DFT results

At the r²SCAN level, K2NaNpO5 in Immm shows a ⟨q_Bader⟩(K) of 0.85 e, a ⟨q_Bader⟩(Na) of 0.92 e, a ⟨q_Bader⟩(Np) of 2.89 e and a ⟨q_Bader⟩(O) of -1.10 e.

According to r2SCAN+U, SrCoP2O7 in P21/c has a ⟨q_Bader⟩(Sr) of 1.71 e, a ⟨q_Bader⟩(Co) of 1.46 e, a ⟨q_Bader⟩(P) of 3.88 e and a ⟨q_Bader⟩(O) of -1.56 e.

According to r²SCAN, PdCm4O7 in P-1 has a ⟨q_Bader⟩(Pd) of 0.72 e, a mean net Bader charge per curium atom of 2.08 e and a ⟨q_Bader⟩(O) of -1.29 e.

At the r²SCAN level, SrNi2Sn in R-3m shows a ⟨q_Bader⟩(Sr) of 1.37 e, a ⟨q_Bader⟩(Ni) of -0.55 e and a ⟨q_Bader⟩(Sn) of -0.27 e.

According to r²SCAN, MgZrAgSn in Pmmm has a ⟨q_Bader⟩(Mg) of 1.50 e, a ⟨q_Bader⟩(Zr) of 1.08 e, a ⟨q_Bader⟩(Ag) of -1.25 e and a ⟨q_Bader⟩(Sn) of -1.33 e.

At the r²SCAN level, Ca2Pd5Ga2Al in P4/mbm shows a ⟨q_Bader⟩(Ca) of 1.38 e, a ⟨q_Bader⟩(Pd) of -0.96 e, a ⟨q_Bader⟩(Ga) of 0.26 e and a ⟨q_Bader⟩(Al) of 1.54 e.

At the r²SCAN level, Sr3Co4Si4 in I-43m shows a ⟨q_Bader⟩(Sr) of 1.30 e, a ⟨q_Bader⟩(Co) of -0.46 e and a ⟨q_Bader⟩(Si) of -0.51 e.

According to r2SCAN+U, CrRhTiO6 in P42nm has a ⟨q_Bader⟩(Cr) of 2.06 e, a ⟨q_Bader⟩(Rh) of 1.74 e, a ⟨q_Bader⟩(Ti) of 2.41 e and a ⟨q_Bader⟩(O) of -1.03 e.

At the r²SCAN level, TiTa3C4 in Pm-3m shows a ⟨q_Bader⟩(Ti) of 1.75 e, a ⟨q_Bader⟩(Ta) of 2.04 e and a ⟨q_Bader⟩(C) of -1.97 e.

According to r²SCAN, CoRhPt in I4mm has a ⟨q_Bader⟩(Co) of 0.52 e, a ⟨q_Bader⟩(Rh) of -0.11 e and a ⟨q_Bader⟩(Pt) of -0.41 e.

According to r2SCAN+rVV10, Na3Ac2NpTe6 in C2/m has a ⟨q_Bader⟩(Na) of 0.86 e, a ⟨q_Bader⟩(Ac) of 1.90 e, a ⟨q_Bader⟩(Np) of 1.70 e and a ⟨q_Bader⟩(Te) of -1.35 e.

At the r²SCAN level, Ba4PdO in C2/c shows a ⟨q_Bader⟩(Ba) of 0.84 e, a ⟨q_Bader⟩(Pd) of -1.84 e and a ⟨q_Bader⟩(O) of -1.51 e.

According to r2SCAN+U, Bi2FeTiO6 in P1 has a ⟨q_Bader⟩(Bi) of 1.95 e, a ⟨q_Bader⟩(Fe) of 1.47 e, a ⟨q_Bader⟩(Ti) of 2.34 e and a ⟨q_Bader⟩(O) of -1.29 e.

At the r2SCAN+rVV10 level, Na2PuAgSb2 in Pmc21 shows a ⟨q_Bader⟩(Na) of 0.80 e, a ⟨q_Bader⟩(Pu) of 1.35 e, a ⟨q_Bader⟩(Ag) of -0.34 e and a ⟨q_Bader⟩(Sb) of -1.31 e.

According to r²SCAN, Sc4MgAg5 in P4/mmm has a ⟨q_Bader⟩(Sc) of 1.55 e, a ⟨q_Bader⟩(Mg) of 1.52 e and a ⟨q_Bader⟩(Ag) of -1.54 e.

According to r²SCAN, Ca3PdSn3 in C2/m has a ⟨q_Bader⟩(Ca) of 1.38 e, a ⟨q_Bader⟩(Pd) of -1.11 e and a ⟨q_Bader⟩(Sn) of -1.01 e.